{"compound": "Li8Nd7Ge10", "space_group": "Cmmm, No. 65", "method": "r²SCAN", "interband ε2 at 0.5 eV": 42, "interband ε2 at 0.75 eV": 21, "interband ε2 at 1 eV": 17, "interband ε2 at 1.25 eV": 15, "interband ε2 at 1.5 eV": 15, "interband ε2 at 2 eV": 17}
{"compound": "SrCu2In5", "space_group": "Immm, No. 71", "method": "r²SCAN", "interband ε2 at 0.5 eV": 47, "interband ε2 at 0.75 eV": 52, "interband ε2 at 1 eV": 43, "interband ε2 at 1.25 eV": 53, "interband ε2 at 1.5 eV": 45, "interband ε2 at 2 eV": 29}
{"compound": "Cu3Au4Al2", "space_group": "C2/m, No. 12", "method": "r²SCAN", "interband ε2 at 3 eV": 8.3, "interband ε2 at 5 eV": 5.7}
{"compound": "Y3Ru2Ge3", "space_group": "Cmcm", "method": "r²SCAN", "interband ε2 at 0.5 eV": 15, "interband ε2 at 0.75 eV": 25, "interband ε2 at 1 eV": 32, "interband ε2 at 1.25 eV": 26, "interband ε2 at 1.5 eV": 22, "interband ε2 at 2 eV": 14}
{"compound": "La2RhPt3Al4", "space_group": "P-4m2", "method": "r²SCAN", "interband ε2 at 3 eV": 8.6, "interband ε2 at 5 eV": 7.4}
{"compound": "CaRh6Sn6", "space_group": "Immm, No. 71", "method": "r²SCAN", "interband ε2 at 3 eV": 14, "interband ε2 at 5 eV": 10}
{"compound": "ZrIn5", "space_group": "P4/mmm, No. 123", "method": "r²SCAN", "interband ε2 at 3 eV": 11, "interband ε2 at 5 eV": 2.9}
{"compound": "Sr2PdPtN2", "space_group": "Pmmm, No. 47", "method": "r²SCAN", "interband ε2 at 0.5 eV": 22, "interband ε2 at 0.75 eV": 15, "interband ε2 at 1 eV": 4.3, "interband ε2 at 1.25 eV": 2.7, "interband ε2 at 1.5 eV": 2.8, "interband ε2 at 2 eV": 3.1}
{"compound": "Ni3Rh2", "space_group": "R-3m, No. 166", "method": "r²SCAN", "interband ε2 at 0.5 eV": 117, "interband ε2 at 0.75 eV": 73, "interband ε2 at 1 eV": 54, "interband ε2 at 1.25 eV": 45, "interband ε2 at 1.5 eV": 37, "interband ε2 at 2 eV": 27}
{"compound": "Pt2Ge", "space_group": "P4/nmm, No. 129", "method": "r²SCAN", "interband ε2 at 0.5 eV": 29, "interband ε2 at 0.75 eV": 30, "interband ε2 at 1 eV": 45, "interband ε2 at 1.25 eV": 48, "interband ε2 at 1.5 eV": 40, "interband ε2 at 2 eV": 20}
{"compound": "LaMgAgSn2", "space_group": "I-4m2", "method": "r²SCAN", "interband ε2 at 0.5 eV": 44, "interband ε2 at 0.75 eV": 23, "interband ε2 at 1 eV": 17, "interband ε2 at 1.25 eV": 18, "interband ε2 at 1.5 eV": 16, "interband ε2 at 2 eV": 19}
{"compound": "Y8Sb3PTe4", "space_group": "R-3m, No. 166", "method": "r2SCAN+rVV10", "interband ε2 at 0.5 eV": 10, "interband ε2 at 0.75 eV": 7.8, "interband ε2 at 1 eV": 6.5, "interband ε2 at 1.25 eV": 3.4, "interband ε2 at 1.5 eV": 2.9, "interband ε2 at 2 eV": 4.6}
{"compound": "Ta2Rh3Ir3", "space_group": "Pmmm, No. 47", "method": "r²SCAN", "interband ε2 at 0.5 eV": 11, "interband ε2 at 0.75 eV": 17, "interband ε2 at 1 eV": 34, "interband ε2 at 1.25 eV": 40, "interband ε2 at 1.5 eV": 24, "interband ε2 at 2 eV": 30}
{"compound": "Ba3Pd4Sb4", "space_group": "Pmmm", "method": "r2SCAN+rVV10", "interband ε2 at 3 eV": 9.2, "interband ε2 at 5 eV": 6.7}
{"compound": "CuPtAsSe2", "space_group": "Cmc2_1, No. 36", "method": "r²SCAN", "interband ε2 at 3 eV": 12, "interband ε2 at 5 eV": 8.2}
{"compound": "La4AgSnO", "space_group": "Cmcm", "method": "r²SCAN", "interband ε2 at 3 eV": 8.2, "interband ε2 at 5 eV": 6.0}
{"compound": "CaRh2Ga5", "space_group": "Immm, No. 71", "method": "r²SCAN", "interband ε2 at 0.5 eV": 52, "interband ε2 at 0.75 eV": 42, "interband ε2 at 1 eV": 42, "interband ε2 at 1.25 eV": 31, "interband ε2 at 1.5 eV": 24, "interband ε2 at 2 eV": 20}
{"compound": "ScHfAu4", "space_group": "P4/mmm", "method": "r²SCAN", "interband ε2 at 3 eV": 15, "interband ε2 at 5 eV": 12}
{"compound": "Ca3Cu4Zn2", "space_group": "C2/m, No. 12", "method": "r²SCAN", "interband ε2 at 3 eV": 3.9, "interband ε2 at 5 eV": 4.5}
{"compound": "La2NiGa", "space_group": "P2_1/m, No. 11", "method": "r²SCAN", "interband ε2 at 0.5 eV": 56, "interband ε2 at 0.75 eV": 52, "interband ε2 at 1 eV": 41, "interband ε2 at 1.25 eV": 34, "interband ε2 at 1.5 eV": 27, "interband ε2 at 2 eV": 17}
{"compound": "Hf2AlN MAX phase", "method": "r²SCAN", "interband ε2 at 0.5 eV": 28, "interband ε2 at 0.75 eV": 20, "interband ε2 at 1 eV": 18, "interband ε2 at 1.25 eV": 21, "interband ε2 at 1.5 eV": 25, "interband ε2 at 2 eV": 16}
{"compound": "Sc4Zn3Ge", "space_group": "R-3m, No. 166", "method": "r²SCAN", "interband ε2 at 3 eV": 14, "interband ε2 at 5 eV": 9.5}
{"compound": "Ti2CoB2", "space_group": "P4/mbm", "method": "r²SCAN", "interband ε2 at 3 eV": 18, "interband ε2 at 5 eV": 11}
{"compound": "Ir4GeSi3", "space_group": "Pm", "method": "r²SCAN", "interband ε2 at 3 eV": 14, "interband ε2 at 5 eV": 12}
{"compound": "Nb4RuPt3", "space_group": "Pmmm, No. 47", "method": "r²SCAN", "interband ε2 at 0.5 eV": 44, "interband ε2 at 0.75 eV": 30, "interband ε2 at 1 eV": 28, "interband ε2 at 1.25 eV": 28, "interband ε2 at 1.5 eV": 29, "interband ε2 at 2 eV": 30}
{"compound": "Y3ScNi8", "space_group": "R3m, No. 160", "method": "r²SCAN", "interband ε2 at 3 eV": 12, "interband ε2 at 5 eV": 7.5}
{"compound": "Y2NiCuC", "space_group": "P4/mmm, No. 123", "method": "r²SCAN", "interband ε2 at 0.5 eV": 36, "interband ε2 at 0.75 eV": 26, "interband ε2 at 1 eV": 20, "interband ε2 at 1.25 eV": 16, "interband ε2 at 1.5 eV": 13, "interband ε2 at 2 eV": 13}
{"compound": "Sc2Zn3Al3", "space_group": "Amm2, No. 38", "method": "r²SCAN", "interband ε2 at 0.5 eV": 69, "interband ε2 at 0.75 eV": 44, "interband ε2 at 1 eV": 39, "interband ε2 at 1.25 eV": 33, "interband ε2 at 1.5 eV": 33, "interband ε2 at 2 eV": 23}
{"compound": "Th5Sn3", "space_group": "P63/mcm", "method": "r²SCAN", "interband ε2 at 3 eV": 13, "interband ε2 at 5 eV": 7.0}
{"compound": "TaNb3Mo", "space_group": "P-1, No. 2", "method": "r²SCAN", "interband ε2 at 3 eV": 21, "interband ε2 at 5 eV": 21}
{"compound": "BaAu6Zn12", "space_group": "R-3m, No. 166", "method": "r²SCAN", "interband ε2 at 0.5 eV": 105, "interband ε2 at 0.75 eV": 57, "interband ε2 at 1 eV": 37, "interband ε2 at 1.25 eV": 32, "interband ε2 at 1.5 eV": 31, "interband ε2 at 2 eV": 23}
{"compound": "La2RuGa2", "space_group": "C2/m, No. 12", "method": "r²SCAN", "interband ε2 at 0.5 eV": 58, "interband ε2 at 0.75 eV": 43, "interband ε2 at 1 eV": 41, "interband ε2 at 1.25 eV": 34, "interband ε2 at 1.5 eV": 29, "interband ε2 at 2 eV": 21}